DFT (r2SCAN) run on Ga3NbSc2 [Cmmm, #65] (remark: metallic, and in good metals electrons carry most of the heat) finished: bulk-to-shear modulus ratio = 1.97, longitudinal speed of sound = 5.25 km/s, shear sound velocity = 2.89 km/s, Debye velocity = 3.22 km/s, Debye temperature (ΘD) = 369 K, minimum phonon thermal conductivity = 0.91 W m⁻¹ K⁻¹